DFT results

r2SCAN meta-GGA predicts that cubic GaAuBa (space group P2₁3) has a cell volume V of 338.5 Å³, a number of atoms in the cell of 12 and a volume per atom of 28.21 Å³.
r²SCAN+rVV10 gives Ba2PdGeSi2 (space group P21) a unit-cell volume (Z = 2) of 306.6 Å³.
r2SCAN meta-GGA gives cubic ThB₁₂ (space group Fm-3m) a unit cell volume of 438.9 Å³ and a number of atoms in the cell of 52.
r2SCAN meta-GGA gives triclinic Zr₃S₄ (space group P-1) a cell volume (Z = 8) of 1114 Å³.